Computed values

crystal  symmetry  method  result
Ga4 La2 Sr1  #71  DFT-r2SCAN  abs(CQ) for La 5.71 MHz; highest-frequency La NQR line 1.22 MHz
Ir2 La3 Mg3 Pd1  #189  DFT-r2SCAN  abs(CQ) for Mg 2.69 MHz; highest-frequency Mg NQR line 0.715 MHz; main component Vzz of the EFG tensor at Pd 2.75 ×10²¹ V/m²; η of the EFG at Pd 0.00; abs(CQ) for Pd 43.9 MHz; highest-frequency Pd NQR line 13.2 MHz
Al4 Ni1 Zr1  #63  DFT-r2SCAN  abs(CQ) for Ni 10.2 MHz; highest-frequency Ni NQR line 5.78 MHz
Cu6 Se8 Ti1 V1  #115  DFT-r2SCAN  abs(CQ) for V 0.557 MHz; highest-frequency V NQR line 0.119 MHz
Ba1 Np1 O6 Ti1  #163  r2SCAN+U  abs(CQ) for Ti 0.187 MHz; highest-frequency Ti NQR line 0.040 MHz; main component Vzz of the EFG tensor at O 2.03 ×10²¹ V/m²; η of the EFG at O 0.95; abs(CQ) for O 1.26 MHz; highest-frequency O NQR line 0.336 MHz
Ca1 Ge1 Sn2 Te4  #10  r2SCAN+rVV10  abs(CQ) for Ge 5.63 MHz; highest-frequency Ge NQR line 0.930 MHz
Ca2RhPdZn  Imm2  DFT-r2SCAN  abs(CQ) for Zn 23.7 MHz; highest-frequency Zn NQR line 6.62 MHz
As3 Ga1 Se4 Y8  #166  DFT-r2SCAN  abs(CQ) for As 10.8 MHz; highest-frequency As NQR line 5.98 MHz
nickel sulphate  #11  r2SCAN+U+rVV10  abs(CQ) for S 4.76 MHz; highest-frequency S NQR line 2.67 MHz
SrPd4As2  Cmmm  DFT-r2SCAN  abs(CQ) for As 115 MHz; highest-frequency As NQR line 57.9 MHz
Ga1 In1 Mn2 O6  #146  r2SCAN+U  abs(CQ) for Ga 9.44 MHz; highest-frequency Ga NQR line 4.72 MHz
CaAuZnGa2  Imm2  DFT-r2SCAN  abs(CQ) for Zn 4.45 MHz; highest-frequency Zn NQR line 1.26 MHz
Na2Ba6Cr2Ru2O17  P63/mmc  DFT-r2SCAN  abs(CQ) for Cr 34.9 MHz; highest-frequency Cr NQR line 17.5 MHz; main component Vzz of the EFG tensor at Ru -1.55 ×10²¹ V/m²; η of the EFG at Ru 0.12; abs(CQ) for Ru 17.3 MHz; highest-frequency Ru NQR line 5.16 MHz
Au1 In1 Sc1  #190  DFT-r2SCAN  abs(CQ) for In 156 MHz; highest-frequency In NQR line 24.5 MHz
In3 Ru1 Sc3 Si2  #189  DFT-r2SCAN  abs(CQ) for Ru 50.7 MHz; highest-frequency Ru NQR line 15.2 MHz; main component Vzz of the EFG tensor at In -14.1 ×10²¹ V/m²; η of the EFG at In 0.45; abs(CQ) for In 264 MHz; highest-frequency In NQR line 43.2 MHz
Ca3 In1 N3  #176  DFT-r2SCAN  abs(CQ) for In 615 MHz; highest-frequency In NQR line 102 MHz; main component Vzz of the EFG tensor at N 4.63 ×10²¹ V/m²; η of the EFG at N 0.01; abs(CQ) for N 2.29 MHz; highest-frequency N NQR line 1.72 MHz
KCr2F12  P-1  r2SCAN+U+rVV10  abs(CQ) for Cr 21.9 MHz; highest-frequency Cr NQR line 11.0 MHz
Ge1 Ni1 Zr1  #62  DFT-r2SCAN  abs(CQ) for Ni 7.69 MHz; highest-frequency Ni NQR line 4.38 MHz; main component Vzz of the EFG tensor at Ge 6.27 ×10²¹ V/m²; η of the EFG at Ge 0.06; abs(CQ) for Ge 29.7 MHz; highest-frequency Ge NQR line 4.96 MHz
Ba3 O9 Sc1 Zr2  #164  DFT-r2SCAN  abs(CQ) for Zr 0.178 MHz; highest-frequency Zr NQR line 0.053 MHz
Ba1 Ga1 Ge1 H1  #156  DFT-r2SCAN  abs(CQ) for Ga 11.6 MHz; highest-frequency Ga NQR line 5.81 MHz; main component Vzz of the EFG tensor at Ge -9.68 ×10²¹ V/m²; η of the EFG at Ge 0.00; abs(CQ) for Ge 45.9 MHz; highest-frequency Ge NQR line 7.65 MHz
Ag1 Cd1 Cl6 In1  #163  r2SCAN+rVV10  abs(CQ) for In 10.0 MHz; highest-frequency In NQR line 1.67 MHz; main component Vzz of the EFG tensor at Cl -11.9 ×10²¹ V/m²; η of the EFG at Cl 0.60; abs(CQ) for Cl 23.5 MHz; highest-frequency Cl NQR line 12.4 MHz
H1 La1 Sn1 Zn1  #129  DFT-r2SCAN  abs(CQ) for Zn 8.05 MHz; highest-frequency Zn NQR line 2.42 MHz; main component Vzz of the EFG tensor at Sn 4.35 ×10²¹ V/m²; η of the EFG at Sn 0.00; main component Vzz of the EFG tensor at H -0.12 ×10²¹ V/m²; η of the EFG at H 0.00
Ba2 Cu1 Pt1 Zn6  #166  DFT-r2SCAN  abs(CQ) for Cu 3.40 MHz; highest-frequency Cu NQR line 1.70 MHz; main component Vzz of the EFG tensor at Zn -9.57 ×10²¹ V/m²; η of the EFG at Zn 0.08; abs(CQ) for Zn 28.2 MHz; highest-frequency Zn NQR line 8.46 MHz
Mn1 Ni1 P4  #10  DFT-r2SCAN  abs(CQ) for Ni 8.72 MHz; highest-frequency Ni NQR line 4.46 MHz